First-principles data

| compound | space group | system | functional | result |
|---|---|---|---|---|
| Ti4Ag9C3 | R-3m | spin-orbit: if heavy | DFT (r2SCAN) | phonon contribution to the resistivity at T = 300 K along the best-conducting axis 6.89 μΩ·cm; ratio of the resistivity along the least conductive direction to that along the most conductive 4.07; ρ_ph(77 K) from Ziman's formula (r2SCAN, with any SOC correction) 1.37 μΩ·cm; phonon-limited TCR at 300 K (r2SCAN, including any SOC correction) 0.399 % per K; τ_Drude (300 K, r2SCAN, SOC-corrected where applicable) 23.9 fs; ħω_p (r2SCAN, incl. any SOC correction) 4.72 eV |
| Mn6Co5Ge | Cmmm | - | DFT-PBEsol | phonon contribution to the resistivity at T = 300 K along the best-conducting axis 19.02 μΩ·cm; average phonon-limited current spin polarization 14 %; magnitude of the average transport spin polarization (electron–phonon scattering only) 14 %; largest phonon-limited transport spin polarisation along any direction 18 % |